With r2SCAN+rVV10, we obtain for PtSc6Cl10 [P-1] a computed Kane energy E_P of the lowest direct interband transition of 0.29 eV.